MACE-MPA-0 (machine-learned potential) predicts that ScLaSe3 in P21/m has a unit cell volume of 277.5 Å³, a number of atoms in the cell of 10 and a volume per atom of 27.75 Å³. DFT (r2SCAN) predicts that LiWOsGa in F-43m has a unit cell volume (16 atoms) of 220.3 Å³ and a volume per atom of 13.77 Å³. DFT (r2SCAN) gives Ba6AgGa2 in Immm a unit cell volume of 1574 Å³, a number of atoms in the cell of 36 and a volume per atom of 43.71 Å³. PBE+U gives Ga2MnO5 in Cmcm a unit cell volume of 358.4 Å³ and a number of atoms in the cell of 32. DFT-PBEsol predicts that YPd2Ga in Pnma has a unit cell volume (Z = 4) of 284.0 Å³ and a volume per atom of 17.75 Å³. r2SCAN+rVV10 predicts that Sr2SbI in I41/amd has a unit cell volume of 617.3 Å³ and a number of atoms in the cell of 16. PET-OMat-S (machine-learned potential) predicts that CoPdSi2 in P4/mmm has a unit cell volume (Z = 1) of 49.85 Å³. DFT (r2SCAN) gives Rb2SrBeH6 in P-1 a unit cell volume (60 atoms) of 962.4 Å³. PBEsol+D3(BJ) predicts that Pb2Zn2SeTe3 in P-4m2 has a unit cell volume (8 atoms) of 257.0 Å³. hybrid DFT (HSE06) predicts that BaTi2As2O in P4/mmm has a unit cell volume (Z = 1) of 118.9 Å³ and a volume per atom of 19.81 Å³. DFT (r2SCAN) predicts that ZnAl2Se2S2 in P-4 has a unit cell volume (Z = 2) of 314.2 Å³. DFT (LDA) gives Zn4GeSi3As8 in P-4 a unit cell volume of 338.3 Å³, a number of formula units Z of 1 and a volume per atom of 21.14 Å³. vdW-DF2 gives La4Cu6MnS10 in P-1 a unit cell volume of 456.3 Å³, a number of formula units Z of 1 and a volume per atom of 21.73 Å³. DFT (r2SCAN) predicts that BaCo2Cl6 in P-31m has a unit cell volume (Z = 1) of 231.6 Å³. DFT-PBEsol predicts that Lu2ScHfN4 in Cmmm has a unit cell volume (16 atoms) of 193.4 Å³. r2SCAN+rVV10 predicts that CaCu2S2 in P-3m1 has a unit cell volume (5 atoms) of 84.20 Å³.